DFT results

According to r2SCAN+rVV10, Na2MgHfTe4 (sodium magnesium hafnium telluride) in P2/m has an occupation n_5d per Hf atom of 2.7, an occupation n_5s per Te atom of 1.8, a band center ε_5s − E_VBM of occupied Te states of -10.70 eV, an occupation n_5p per Te atom of 4.9 and a band center ε_5p − E_VBM of occupied Te states of -2.24 eV.

According to DFT (r2SCAN), the La-Pd-Sn compound La2Pd3Sn5 in Ibam has an orbital-resolved DOS at EF for La 5d (eV⁻¹ per La atom) of 0.40, an orbital-resolved DOS at EF for La 4f (eV⁻¹ per La atom) of 0.12, an orbital-resolved DOS at EF for Pd 4d (eV⁻¹ per Pd atom) of 0.19, an orbital-resolved DOS at EF for Sn 5s (eV⁻¹ per Sn atom) of 0.058 and an orbital-resolved DOS at EF for Sn 5p (eV⁻¹ per Sn atom) of 0.25.

According to DFT (r2SCAN), Ag2Au5Ge2 (silver gold germanide) in P-1 has a reflectivity (450 nm) of 65 %, a reflectivity (550 nm) of 69 %, a reflectivity (633 nm) of 70 % and a reflectivity (650 nm) of 70 %.

At the DFT (r2SCAN) level, the Dy-Ag-Pb compound DyAgPb in P6_3mc shows an electric field gradient Vzz at Ag of 0.85 ×10²¹ V/m², an Ag-site field-gradient asymmetry parameter of 0.00, an electric field gradient Vzz at Pb of 12.3 ×10²¹ V/m² and a Pb-site field-gradient asymmetry parameter of 0.00.

According to DFT (r2SCAN), the (001) surface of Ta2O5 (tantalum oxide) in C2 (O-terminated, with Ta beneath, from the bulk band edges) has a surface ionization potential (IP) of 9.64 eV.

According to DFT (r2SCAN), Y3AgO6 in P-1 has a band gap pressure coefficient of 25.8 meV/GPa, a calculated band gap volume deformation potential of -3.76 eV, a calculated derivative of the smallest direct gap with respect to ln V of -3.50 eV and an inverse volume compressibility of 146 GPa.

At the DFT (r2SCAN) level, Sc3MgO (scandium magnesium oxide) in Pmmm shows a bulk modulus B0 of 78 GPa.

At the HSE06, as a correction to r2SCAN+rVV10 level, the (001) surface of HgH2F2O in P2_1 shows a surface IP (HSE06) of 7.81 eV and a surface hybrid-functional (HSE06) electron affinity at the most stable facet of 4.35 eV.

According to r2SCAN with HSE06 band edges, the point defect Va_In in Zr-Au-In compound ZrAuIn in F-43m has an unpaired-electron count n_unp at a net charge of +2 of 1, an unpaired-electron count n_unp at a net charge of 0 of 3 and an unpaired-electron count n_unp at a net charge of -1 of 2.

At the r2SCAN + SOC level, the V-Cr-Al compound V5CrAl2 in I4/mmm shows a magnetocrystalline anisotropy coefficient of -0.26 MJ/m³ and a MAE of -0.044 meV per magnetic atom.

At the DFT (r2SCAN) level, the Sr-Au-Sn compound Sr3Au4Sn7 in C2/m shows an orbital-resolved DOS at EF for Sr 4d (eV⁻¹ per Sr atom) of 0.31, an orbital-resolved DOS at EF for Au 5d (eV⁻¹ per Au atom) of 0.084, an orbital-resolved DOS at EF for Sn 5s (eV⁻¹ per Sn atom) of 0.071 and an orbital-resolved DOS at EF for Sn 5p (eV⁻¹ per Sn atom) of 0.38.

According to DFT (LDA), BeCdGe2P4 in I-4 has a calculated Eg of 0.88 eV.

According to DFT (r2SCAN), the Zr-Ti-Ga compound Zr2TiGa2 in P4/mbm has a ⟨q_Bader⟩(Zr) of 1.21 e, a ⟨q_Bader⟩(Ti) of 0.79 e and a ⟨q_Bader⟩(Ga) of -1.61 e.

At the DFT (r2SCAN) level, Ag4InSn in F-43m shows an elastic stiffness constant C11 of 97.8 GPa, an elastic stiffness constant C12 of 69.3 GPa and an elastic stiffness constant C44 of 32.4 GPa.

According to r2SCAN, with independent particles, Ta4SiAs3 in Pmm2 has a film extinction coefficient at 193 nm of 2.59, a Re(ñ) of the film at 193 nm of 2.43 and a layer thickness d (OD = 3, λ = 193 nm) of 40 nm.

At the DFT (r2SCAN) level, the Hf-Au-Zn compound HfAuZn11 in C2/m shows a mean Hf Bader volume of 16.9 Å^3, a mean Au Bader volume of 20.6 Å^3 and a mean Zn Bader volume of 14.2 Å^3.